{"formula": "In3GaSe2S2", "sg": "No. 156", "case": "-3.6% biaxial strain in the (0001) plane, other dimensions held", "xc": "LDA", "hole mass (harmonic mean over directions) [m_e]": 0.363}